C15 LuFe<sub>2</sub>
functional: MS2
volume of the conventional unit cell (Z = 8): 350.6 Å³

ScSbSe [P4/nmm]
functional: DFT (PBEsol)
volume of the conventional unit cell (6 atoms): 138.9 Å³
volume per atom: 23.15 Å³

CuHg<sub>2</sub>GaSe<sub>3</sub>S [P1]
functional: DFT (PBEsol)
volume of the conventional unit cell (Z = 1): 193.9 Å³

WNbSiGe [Pmm2]
functional: DFT (PBE)
volume of the conventional unit cell: 130.3 Å³
number of formula units Z: 2